KPO₂F₂ (Pnma) by r²SCAN => crystallographic density D_x 2.51 g/cm3, E_hull (compound itself excluded from the hull) 4 meV atom⁻¹, cohesive energy 4.63 eV/atom
BiSb₃Te₆ (R3m) by r2SCAN+rVV10 => crystallographic density D_x 6.66 g/cm3, E_hull (compound itself excluded from the hull) 2 meV atom⁻¹, cohesive energy 2.76 eV/atom
BiInCdTe (R3m) by r²SCAN => crystallographic density D_x 6.326 g/cm3, mean NN distance 2.881 Å, lattice constant a 4.713 Å, unit-cell parameter c 23.09 Å, mean bond length between the Bi site and its 4 nearest neighbours 2.889 Å
amorphous Zr₆₇W₂₈Al₅ by r²SCAN (remark: a learned potential made the glass; some cells are partly ordered) => mass density ρ_m 9.10 g/cm3
Be₄As₂Te (P4₂/nmc) by r²SCAN => crystallographic density D_x 4.38 g/cm3, E_hull (compound itself excluded from the hull) 31 meV atom⁻¹, cohesive energy 3.55 eV/atom
Co2InAlO6 (P-1) by r2SCAN+U => crystallographic density D_x 5.32 g/cm3, E_hull (compound itself excluded from the hull) 141 meV atom⁻¹
Cr4Sb2P3 (P21/m) by r2SCAN+rVV10 => crystallographic density D_x 5.84 g/cm3, E_hull (compound itself excluded from the hull) 86 meV atom⁻¹, cohesive energy 3.81 eV/atom, N(E_F) 0.36 per eV per atom
Zr₅NCl₃ (P3̄m1) by r²SCAN => crystallographic density D_x 5.12 g/cm3, E_hull (compound itself excluded from the hull) 45 meV atom⁻¹, cohesive energy 5.55 eV/atom, N(E_F) 0.54 per eV per atom
In₁₆Cd₇IrGe₈As₃₂ (Fmm2) by r2SCAN+rVV10 => crystallographic density D_x 5.71 g/cm3, E_hull (compound itself excluded from the hull) 52 meV atom⁻¹, cohesive energy 3.18 eV/atom, N(E_F) 0.02 per eV per atom
LuSeF (P4/nmm) by r²SCAN => crystallographic density D_x 8.959 g/cm3, mean NN distance 2.571 Å, lattice constant a 3.790 Å, unit-cell parameter c 7.043 Å, mean bond length between the Lu site and its 4 nearest neighbours 2.430 Å
V₅Te₄ (C2/m) by r2SCAN+rVV10 => crystallographic density D_x 6.45 g/cm3, E_hull (compound itself excluded from the hull) 32 meV atom⁻¹, cohesive energy 4.39 eV/atom, N(E_F) 0.20 per eV per atom
In₄SrBa (P6̄m2) by r²SCAN => crystallographic density D_x 6.01 g/cm3, E_hull (compound itself excluded from the hull) 9 meV atom⁻¹, cohesive energy 2.87 eV/atom, N(E_F) 0.07 per eV per atom
Zr3Cu (P4/mmm) by GGA-PBEsol => crystallographic density D_x 7.172 g/cm3, mean NN distance 2.898 Å, lattice constant a 3.157 Å, unit-cell parameter c 7.834 Å, mean bond length between the Cu site and its 12 nearest neighbours 2.933 Å
GeSi₄Br₂ (P3̄m1) by r2SCAN+D4 => crystallographic density D_x 3.36 g/cm3, E_hull (compound itself excluded from the hull) 51 meV atom⁻¹
YAg₄Ga₃S₈O₃₂ (C2/m) by r2SCANh => crystallographic density D_x 4.03 g/cm3, E_hull (compound itself excluded from the hull) 20 meV atom⁻¹
amorphous Si₀.₇₆Y₀.₁₇Al₀.₀₇O₀.₅₄₅N₀.₈₉ by r2SCAN+rVV10 (remark: a learned potential made the glass) => dens. 3.452 g/cm3, Young's modulus 176 GPa, average cation CN 4.43, average nearest-neighbor bond length 1.887 Å, formation energy -1.93 eV/atom
InZrCu₂ (Fm3̄m) by r²SCAN => crystallographic density D_x 8.49 g/cm3, E_hull (compound itself excluded from the hull) -27 meV atom⁻¹, cohesive energy 4.25 eV/atom, N(E_F) 0.32 per eV per atom
Zn₄Fe₅ (I4/mmm) by r²SCAN (remark: elastically unstable) => crystallographic density D_x 7.97 g/cm3
amorphous Hf₀.₅₆Al₀.₂₄Y₀.₂O₁.₃₆₂N₀.₂₇₉ by r2SCAN+rVV10 (remark: a learned potential made the glass) => dens. 7.475 g/cm3, Young's modulus 143.929 GPa, average cation CN 5.726, average nearest-neighbor bond length 2.104 Å, formation energy -3.271 eV/atom
cubic HfPbO₃ by r²SCAN => crystallographic density D_x 10.21 g/cm3, E_hull (compound itself excluded from the hull) 61 meV atom⁻¹, cohesive energy 6.26 eV/atom
ReV (Pm3̄m) by r²SCAN => crystallographic density D_x 14.26 g/cm3, mean NN distance 2.618 Å, lattice constant a 3.023 Å, mean bond length between the Re site and its 8 nearest neighbours 2.618 Å
Sc₃BiO₆ (R3̄m) by r2SCAN+rVV10 => crystallographic density D_x 5.80 g/cm3, E_hull (compound itself excluded from the hull) 267 meV atom⁻¹, cohesive energy 6.23 eV/atom
TiNb14Mo (Cmmm) by r²SCAN => crystallographic density D_x 8.43 g/cm3
VSO₄ (Cmcm) by r2SCAN+U => crystallographic density D_x 3.52 g/cm3, E_hull (compound itself excluded from the hull) 69 meV atom⁻¹
FeN (P6₃/mmc) by r²SCAN => crystallographic density D_x 5.39 g/cm3, cohesive energy 4.75 eV/atom, N(E_F) 0.086 per eV per atom
GaLuO (P3̄) by r²SCAN => crystallographic density D_x 9.16 g/cm3, E_hull (compound itself excluded from the hull) 72 meV atom⁻¹, cohesive energy 5.63 eV/atom, N(E_F) 0.11 per eV per atom
BaMnSbSe4 (P21/c) by r²SCAN => crystallographic density D_x 4.81 g/cm3, E_hull (compound itself excluded from the hull) 92 meV atom⁻¹, cohesive energy 3.57 eV/atom
Ga2AlNAs2 (P-3m1) by r²SCAN => crystallographic density D_x 5.928 g/cm3, mean NN distance 2.421 Å, lattice constant a 3.434 Å, unit-cell parameter c 9.058 Å, mean bond length between the Ga site and its 3 nearest neighbours 2.291 Å
CuN₂O₆ (P1̄) by r2SCAN+U+rVV10 => crystallographic density D_x 2.74 g/cm3, E_hull (compound itself excluded from the hull) 43 meV atom⁻¹
AgLaOS (Cmme) by r²SCAN => crystallographic density D_x 6.225 g/cm3, mean NN distance 2.399 Å, lattice constant a 5.774 Å, b lattice parameter 5.775 Å, unit-cell parameter c 9.435 Å, mean bond length between the Ag site and its 2 nearest neighbours 2.418 Å; vs lab value: AgLaOS (P4/nmm): density 6.3 g/cm³ (directly measured, not from X-ray cell, measured density)
SnIn₂O₅ (P1̄) by r2SCAN+rVV10 => crystallographic density D_x 7.24 g/cm3, E_hull (compound itself excluded from the hull) 45 meV atom⁻¹, cohesive energy 4.76 eV/atom
Co15Ni2Pd (P-31m) by r²SCAN => crystallographic density D_x 9.28 g/cm3, cohesive energy 4.65 eV/atom, N(E_F) 0.79 per eV per atom